TlGe2Sb (#122) / optB88-vdW (remark: doubtful: it includes the strain energy of another functional's geometry) / formation energy 0.2 eV per atom